According to BLYP, ScZrP2 in Fd-3m, no. 227 (remark: doubtful: it includes the strain energy of another functional's geometry) has an energy per atom referenced to the R-3m atomic arrangement of 0.012 meV atom⁻¹.
According to PBEsol, PdAu in Imma, no. 74 has an energy per atom referenced to the R-3m atomic arrangement of -8.733 meV atom⁻¹.